Calculated properties

## GdYSc2O6 (Pmn21)
SCAN+rVV10 results
remark: another spin order may be lower
total magnetic moment: 7.0 μB per formula unit

## tetragonal ScRuCo2C (P4/mmm)
MS0 results
remark: other calculations of this phase find no net moment
total magnetic moment: 1.73 μB per formula unit